- Zn3SSe2 (#36): DFT-r2SCAN volume of the conventional unit cell (Z = 4) 519.4 Å³, volume per atom 21.64 Å³
- ZnSmPO (#166): DFT-r2SCAN unit cell volume (hexagonal axes, Z = 6) 412.8 Å³
- ZnGa2S4 (Fd-3m): DFT-r2SCAN cell volume 1042 Å³, number of atoms in the cell 56
- TaPt2Cu (Pmmm): MACE-MPA-0 (machine-learned potential) cell volume (4 atoms) 61.02 Å³
- CeIr2 (Fd-3m): r2SCANh unit-cell volume 445.0 Å³, number of atoms in the cell 24
- ordered Cd0.5Zn0.5O (#33): r2SCAN+D3(BJ)-ATM unit cell volume 219.9 Å³, number of atoms in the cell 16, volume per atom 13.74 Å³
- MnCoAl2 (P4/mmm): DFT-PBEsol conventional cell volume 47.08 Å³, number of atoms in the cell 4
- Ag2ScGaSSe3 (P1): r2SCAN-L unit cell volume (8 atoms) 203.6 Å³
- lead silicide (PbSi) (#216): DFT-PBE volume of the unit cell 248.3 Å³, number of atoms in the cell 8
- BaCF (#12): DFT-PBEsol unit cell volume (12 atoms) 250.0 Å³
- niobium tungsten oxide (NbWO5) (#15): HSEsol unit cell volume 332.4 Å³, number of atoms in the cell 28
- La3BaAs3S (#123): DFT-r2SCAN volume of the conventional unit cell (Z = 1) 244.2 Å³
- barium platinum silicide (BaPtSi) (#198): DFT-PBEsol unit cell volume (Z = 4) 289.7 Å³, volume per atom 24.14 Å³
- B2 ZrRu (Pm-3m): DFT-PBEsol volume of the conventional unit cell 33.75 Å³, number of atoms in the cell 2
- Al2PAs (#160): PET-OMat-S+D3(BJ) (machine-learned potential) cell volume (hexagonal axes) 257.6 Å³, number of formula units Z 3
- La3Ga2 intermetallic (#139): DFT-PBEsol cell volume V (10 atoms) 267.7 Å³
- Sc5MgCu6 intermetallic (#71): DFT-r2SCAN volume of the unit cell 401.3 Å³, number of formula units Z 2
- Y2AlVO6 (P21/c): r2SCAN+U conventional cell volume 214.6 Å³, number of formula units Z 2, volume per atom 10.73 Å³
- cobalt platinum nickel silicide (CoPt2NiSi2) (#160): MACE-MPA-0 (machine-learned potential) unit cell volume (hexagonal axes) 252.0 Å³, number of atoms in the cell 18
- CsSnBi intermetallic (#186): vdW-DF-C09 unit cell volume (6 atoms) 253.2 Å³
- Au2Mn (I4/mmm): DFT-r2SCAN cell volume 100.4 Å³, number of formula units Z 2, volume per atom 16.74 Å³
- sodium scandium bromide (Na3ScBr6) (#163): r2SCAN+rVV10 conventional cell volume (20 atoms) 580.2 Å³
- CO2 (#60): r2SCAN+D3(BJ)-ATM cell volume (12 atoms) 172.6 Å³, volume per atom 14.38 Å³
- Fe2CoGa (F-43m): DFT-PBE cell volume 188.2 Å³, number of atoms in the cell 16